1. triclinic Hf2 O16 Ta2 Zn1 Zr3 (P1̄, triclinic): r²SCAN magnetic moment per formula unit 0.00 μB
2. Co3InN (Pm-3m): HSE magnetic moment 3.27 μB per formula unit
3. cubic Au1 Gd1 Sn1 (F4̄3m, cubic): r²SCAN total magnetic moment 0.00 μB/formula unit
4. orthorhombic Ba1 Ni3 O4 (Cmmm, orthorhombic): r²SCAN (remark: another spin order may be lower) magnetic moment 2.0 μB per formula unit